First-principles data

At the r²SCAN+D4 level, WMoO6 in No. 31 shows a net magnetic moment of 0.00 μB per formula unit.
At the vdW-DF2 level, HfVSn2O8 in No. 71 (remark: another spin order may be lower) shows a net magnetic moment of 1.00 μB per formula unit.
At the PBE level, HfNi2ZnSb2 in No. 160 shows a magnetic moment of 0.00 μB per formula unit.
According to PBEsol, CeAu4ZnGa in No. 119 has a magnetic moment per formula unit of 0.46 μB.